Nb$_{5}$Mo$_{4}$Co(110) (P4/mmm, #123), film thickness 9.0 Å
functional: PBEsol
surface energy: 2.68 J/m2